1. tetragonal lead titanate: SCAN unit cell volume 65.59 Å³, number of formula units Z 1
2. Ag2ClF (P4/mmm): LDA unit cell volume (4 atoms) 65.85 Å³
3. Nb3TaC2P2 (P3m1): PBEsol unit cell volume 106.4 Å³, number of atoms in the cell 8
4. Ga3Al3Sb2PAs3 (Cm): PBEsol unit cell volume 580.4 Å³, number of formula units Z 2, volume per atom 24.18 Å³
5. lithium arsenide (P63/mmc): PBEsol unit cell volume (8 atoms) 125.5 Å³
6. TaNiPd (Pmmn): PBEsol unit cell volume (12 atoms) 170.1 Å³, volume per atom 14.18 Å³
7. RuLa4Se3 (P2/c): r2SCAN+rVV10 unit cell volume 454.1 Å³, number of atoms in the cell 16
8. TaTiSi4 (Amm2): PBEsol unit cell volume (Z = 2) 171.1 Å³, volume per atom 14.25 Å³
9. InPb2Br5 (I4/mcm): r2SCAN+rVV10 unit cell volume (32 atoms) 977.9 Å³
10. ZrGeTe (I4/mmm): r²SCAN unit cell volume (12 atoms) 323.2 Å³, volume per atom 26.93 Å³
11. NbZr (Cmmm): LDA unit cell volume 76.11 Å³, number of atoms in the cell 4, volume per atom 19.03 Å³
12. RhAgTl2H6 (P-3m1): r²SCAN unit cell volume (Z = 1) 140.8 Å³, volume per atom 14.08 Å³
13. Sn6SiGe5 (Cm): r²SCAN unit cell volume 681.8 Å³, number of atoms in the cell 24
14. Cd2ZrTiO6 (R3): SevenNet-0 (machine-learned potential) unit cell volume (hexagonal axes) 390.9 Å³, number of formula units Z 3
15. HfSi2O6 (C222): PBE unit cell volume (Z = 2) 310.1 Å³
16. PdSe2Cl6 (P-1): r2SCAN+rVV10 unit cell volume 234.5 Å³, number of formula units Z 1, volume per atom 26.06 Å³